Computed values

According to LDA, CuZn3O4 in Cm (remark: another spin order may be lower) has a magnetic moment of 1.00 μB per formula unit. At the r2SCAN+rVV10 level, MgTi3Se6 in P21/m (remark: the magnetic order is undecided) shows a magnetic moment of 1.97 μB/formula unit. At the MS-PBEl level, stannite CuMn2InSe4 shows a total magnetic moment of 0.00 μB per formula unit. At the r2SCAN+rVV10 level, Cr2SiO4 in Fddd shows a magnetic moment of 0.00 μB/formula unit. At the r2SCAN level, MnCo2Ga8 in I4/mmm shows a total spin moment per formula unit of 3.00 μB. According to LDA, KMnC3N3 in Fm-3m (remark: another spin order may be lower) has a net magnetic moment of 1.00 μB per formula unit. At the PBEsol level, Li5Cr2H13 in C2/m shows a net moment of 0.00 μB/formula unit. At the r2SCAN level, BaCoGe in P4/nmm shows a total magnetic moment of 0.3 μB/formula unit. According to r2SCAN, YIrH6 in R-3m has a magnetic moment of 0.00 μB/formula unit. According to r2SCAN+U, AgCu3O4 in P42/m has a magnetic moment per formula unit of 0.00 μB. According to r2SCAN+rVV10, Ge4S5 in I4/m has a magnetic moment per formula unit of 0.00 μB. At the r2SCAN level, Mn5Ga8 in R3m shows a total magnetic moment per formula unit of 0.00 μB. At the HSE06 level, CoNiAg4 in P4/mmm (remark: another spin order may be lower) shows a magnetic moment per formula unit of 3.31 μB. According to r2SCAN+rVV10, Cs5Ag5ZnAs4 in P21/m has a magnetic moment of 0.00 μB per formula unit. At the r2SCAN level, Cs2FeO3 in C2/c shows a net magnetic moment of 0.00 μB/formula unit. At the r2SCAN level, GdMnO4 in I41/amd shows a magnetic moment of 0.00 μB per formula unit. At the PBE level, LiBaInP2 in C2/c shows a magnetic moment of 0.00 μB per formula unit. According to r2SCAN, La2Ge2NH in R3m has a magnetic moment of 0.00 μB per formula unit. At the r2SCAN+D4 level, HgF2 in P-3m1 shows a magnetic moment of 0.00 μB/formula unit. According to PBE+U, Ca2TiMn2O8 in C2/m (remark: another spin order may be lower) has a net magnetic moment of 6.00 μB/formula unit. At the r2SCAN level, Gd2Hf3 in Cmcm shows a total magnetic moment per formula unit of 15.04 μB. According to r2SCAN+rVV10, Bi7As9O23 in P1 has a total spin moment per formula unit of 0.00 μB. According to r2SCAN, ZrTi2Co3 in P-3m1 has a total magnetic moment of 2.78 μB per formula unit. At the r2SCAN level, Cs2ZrSeCl4 in P4mm shows a magnetic moment per formula unit of 0.00 μB. At the r2SCAN+rVV10 level, Cu2CdP8 in P1 shows a magnetic moment of 0.00 μB/formula unit. According to r2SCAN+SOC, TaCrSiC3 in P3m1 (remark: another spin order may be lower) has a magnetic moment per formula unit of 2.42 μB. At the r2SCAN+U level, Pb2CoPuO6 in C2/m shows a net magnetic moment of 5.0 μB/formula unit. At the r2SCAN level, KAgNiF6 in F-43m shows a total magnetic moment of 0.00 μB per formula unit. According to LDA, Ac4GeTe3 in Cmmm has a total magnetic moment of 0.00 μB per formula unit. According to HSE06, VPt2Se4Te2 in C2/m (remark: another spin order may be lower) has a net magnetisation per formula unit of 1.85 Bohr magnetons. According to r2SCAN, RbLaF4 in Pnma has a magnetic moment of 0.00 μB/formula unit. At the r2SCAN level, TlOF in Pca21 shows a total magnetic moment of 0.00 μB/formula unit.